Computed values

| formula | space group | theory | remark | ΔH_mix relative to BaIn2O4 (P21/m) and SrIn2O4 (P21/m) [meV atom⁻¹] |
|---|---|---|---|---|
| monoclinic ordered Ba0.5Sr0.5In2O4 | Pm | r²SCAN+D3(BJ) | doubtful: it includes the strain energy of another functional's geometry | 6.839 |